Task: estimate the r²SCAN result for HfMnSi2 (Immm).
Answer: DOS(EF) (with SOC) 0.36 per eV per atom and E_coh (SOC) 5.25 eV atom⁻¹